According to HSE06, the (001) facet of AlCa2O6Sb [#14] (terminated by 2 O, with AlSb beneath, from the bulk band edges) has a conduction band minimum below the vacuum level of 2.3 eV.

According to PBEsol, the (100) facet of Li2CN2 (lithium carbodiimide) [#139] (7.3 Å film) has a conduction band minimum below the vacuum level of 1.3 eV.

According to HSE06, a 2D sheet of Br6CoMg2 [#162] (2 layers) has a conduction band minimum below the vacuum level of 4.0 eV.

According to HSE06, the (100) facet of CdCu2S2Se2Sn [#42] (CdSnS2-terminated, with Cu2Se2 beneath, from the bulk band edges) has a conduction band minimum below the vacuum level of 4.5 eV.